| Compound | Space group | Method | Result |
|---|---|---|---|
| Nb2Be17 | R-3m | DFT (r2SCAN) | absorptive part ε2 of the interband dielectric function averaged from 800 to 2500 nm 34 |
| Au5 In1 Sb1 | No. 123 | DFT (r2SCAN) | E_f -0.03 eV atom⁻¹ |